Simulation summary

F3Nb2O2 (C2/c)
functional: DFT (r2SCAN)
cell volume V: 361.5 Å³
number of formula units Z: 4
volume per atom: 12.91 Å³